Computed values

Zn2Al3CrO8 in R-3m by r2SCAN+U => bulk modulus K 208 GPa
Mo3In in Pm-3n by hybrid DFT (HSE06) => bulk modulus K 235 GPa
LuGe2NbO8 in I-4 by CAM-B3LYP => bulk modulus K 224 GPa
RuBi2CaO8 in P2/m by DFT (r2SCAN) => bulk modulus K 134 GPa
MgSnB2O6 in R-3 by DFT (r2SCAN) => bulk modulus K 154 GPa
Pd4Si in Cmmm by PET-OMat-S (machine-learned potential) => bulk modulus K 152 GPa; vs experimental value: Pd4Si (amorphous): bulk modulus 182 GPa (293 K)
Ga3Al5P4As4 in Cm by PET-OMAD-S (machine-learned potential) => bulk modulus K 66 GPa
CoTi2Sb in P2_1/m, keeping the Zr2CoSb lattice by DFT (r2SCAN) => bulk modulus K 50 GPa
TiRb2F6 in P6_3mc by DFT (r2SCAN) => bulk modulus K 25 GPa
AlHg2CuSe4 in I-4 by DFT-PBEsol => bulk modulus K 61 GPa
ordered Cs0.5Li0.5I in P4/nmm by PET-MAD-S 1.6 (machine-learned potential) => bulk modulus K 11 GPa
VTiB4 in Immm by DFT (r2SCAN) => bulk modulus K 277 GPa
Ga2Pd2Mg3 in R-3m by DFT (r2SCAN) => bulk modulus K 88 GPa
Ti3RhAl3Sn2 in P-62m by DFT-PBEsol => bulk modulus K 113 GPa
CoCuSe4 in P2_1/c by DFT (r2SCAN) => bulk modulus K 83 GPa
H5NCl2 in Imm2 by rev-vdW-DF2 => bulk modulus K 15 GPa
CoAs2O6 in P-31m by DFT (r2SCAN) => bulk modulus K 172 GPa
Tl2AlGe3SiBO12 in I-4 by DFT (r2SCAN) => bulk modulus K 55 GPa
NiDyGe2 in Immm by DFT (r2SCAN) => bulk modulus K 115 GPa
CuPtBa2 in P2_1/m by hybrid DFT (HSE06) => bulk modulus K 24 GPa
C16H14N2OS in P2_1 by r2SCAN+rVV10 => bulk modulus K 12 GPa
NiNbB in Cmcm by DFT (r2SCAN) => bulk modulus K 255 GPa
NbMnLaSrO6 in Pc by r2SCAN+U => bulk modulus K 147 GPa
Al4Y4O11 in P1 by DFT (r2SCAN) => bulk modulus K 186 GPa
YGe3 in Cmcm by DFT (r2SCAN) => bulk modulus K 80 GPa
TiHoGe in P4/nmm by DFT (r2SCAN) => bulk modulus K 95 GPa
Zn2TaTi3C2 in P3m1 by PET-MAD-S 1.6 (machine-learned potential) => bulk modulus K 144 GPa
Pt4Rh3Co2 in C2/m by DFT (r2SCAN) => bulk modulus K 236 GPa
Y4ZnAl12 in Im-3m by DFT (r2SCAN) => bulk modulus K 76 GPa
AuCu2Pd9 in P4/mmm by DFT (r2SCAN) => bulk modulus K 177 GPa
Pd2ScLaGe2 in P-3m1 by DFT (r2SCAN) => bulk modulus K 108 GPa
In6PdBa in P4/mmm by DFT (r2SCAN) => bulk modulus K 53 GPa